First-principles data

1. NiNbTe$_{2}$ (space group Pmna, no. 53): r2SCAN+rVV10 NN Ni–Ni separation 2.50 angstrom, distance between the nearest nickel and tellurium atoms 2.55 angstrom, distance between the nearest nickel and niobium atoms 2.65 angstrom